{"formula": "pyrite-type PtSb2", "sg": "Pa-3", "xc": "PBE", "isotropic shear modulus [GPa]": 56.0, "isotropic Young's modulus [GPa]": 143, "isotropic Poisson's ratio": 0.273, "elastic constant C11 [GPa]": 210, "elastic constant C12 [GPa]": 51.8, "elastic constant C13 [GPa]": 51.8, "expt.": "C11 = 260 GPa (pyrite, single crystal, 298 K, ultrasonic pulse-echo), C12 = 68 GPa (pyrite, single crystal, 298 K, ultrasonic pulse-echo)"}
{"formula": "tetragonal FeZn intermetallic", "sg": "P4/mmm, No. 123", "xc": "r2SCAN", "volume [Å³/atom]": 12.5}
{"formula": "NiMoF6", "sg": "R-3", "case": "+2.4% uniaxial strain along [0001]", "xc": "r2SCAN", "net magnetic moment [μB/atom]": 0.00}
{"formula": "orthorhombic ScZr5Be2B10 (scandium zirconium beryllium boride)", "sg": "Amm2, No. 38", "case": "spin-orbit: if heavy", "xc": "r2SCAN", "resistivity at 300 K of a square wire 8 nm wide in r2SCAN, with any correction for spin-orbit coupling [μΩ cm]": 21.1}
{"formula": "tetragonal In2AlTe4 (indium aluminum telluride)", "sg": "I-42m, No. 121", "case": "(101) slab, 17.0 Å film", "xc": "PBEsol", "work function [eV]": 4.81}
{"formula": "orthorhombic ordered Hf0.5Zr0.5Pd", "sg": "Amm2, No. 38", "xc": "r2SCAN", "interband ε2 (0.5 eV)": 64, "interband ε2 (0.75 eV)": 55, "interband ε2 (1 eV)": 45, "interband ε2 (1.25 eV)": 35, "interband ε2 (1.5 eV)": 28, "interband ε2 (2 eV)": 18}
{"formula": "orthorhombic Y2AsSe", "sg": "Pmmn, No. 59", "xc": "LDA", "remark": "without LO-TO splitting", "highest zone-center phonon frequency [cm-1]": 231}
{"formula": "orthorhombic BaCdS2 (barium cadmium sulfide)", "sg": "Pnma, No. 62", "case": "holes", "xc": "HSE06+SOC", "highest power factor over relaxation time (300 K) [×10¹⁰ W/(m K² s)]": 20, "highest power factor over relaxation time (600 K) [×10¹⁰ W/(m K² s)]": 39, "highest power factor over relaxation time (900 K) [×10¹⁰ W/(m K² s)]": 49}